Computed values

formula; space group; theory; bulk modulus [GPa]
Ti2CuAl; P4/mmm; r2SCAN; 130
cubic Sc2MgAl; Fm-3m; r2SCAN; 68